Computed values

- BeGa2SiAs4 (I-4, #82): hybrid DFT (HSE06) total magnetic moment per formula unit 0.00 μB
- KMnBr6 (R-3, #148): DFT (r2SCAN) (remark: doubtful; another spin order may be lower) total magnetization 3.01 μB per formula unit
- AlGe2As (I-42d, #122): hybrid DFT (HSE06) magnetic moment 0.00 μB per formula unit
- HfNbTi2O8 (Cmmm, #65): AM05 net magnetic moment 0.04 μB per formula unit
- InGa2P3 (I-4m2, #119): r2SCAN+rVV10 net moment m per formula unit 0.00 μB
- Ca5Ga12(OH)8S12Cl2 (P-3m1, #164): HSE06+D3 magnetic moment 0.00 μB/formula unit
- MoVS2Te2 (P3m1): rVV10 (remark: another spin order may be lower) magnetic moment 0.75 μB per formula unit
- Fe2Sb3Se (Pm, #6): DFT (r2SCAN) net moment 0.08 μB/formula unit
- Fe17O18 (P-1, #2): r2SCAN+U magnetic moment 0.00 μB per formula unit
- CuFe5Se8 (F-43m): AM05 (remark: doubtful; another spin order may be lower) net moment 2.69 μB/formula unit
- Ba3SnS (Pnma): r2SCAN+rVV10 net magnetic moment 0.00 μB/formula unit
- ZrTiAl6 (P4/mmm): DFT (r2SCAN) total magnetization 0.00 μB per formula unit
- YRe2SiC (Pnma, #62): DFT (r2SCAN) magnetic moment 0.00 μB/formula unit
- Cs2CaBr4 (I4/mmm, #139): HSEsol total magnetic moment per formula unit 0.00 μB
- Ba2Ru (Fm-3m, #225): r2SCAN+rVV10 total magnetic moment 0.00 μB/formula unit
- NiBi2 (C2/m): DFT (PBEsol) net moment per formula unit 0.00 μB